Calculated properties

With r²SCAN, we obtain for Lu4Al2O9 in P21/c a conduction-band density of states effective mass of 0.42 m_e, a valence-band DOS effective mass of 14.25 m_e, a closest approach in energy of the next band to the lowest conduction band in the vicinity of the CBM of 1.11 eV, a m*e along the lightest axis of 0.41 m_e, a largest principal value of the conduction-band effective mass tensor of 0.44 m_e and a splitting between the spin-up and spin-down conduction band minima of 0.00 eV.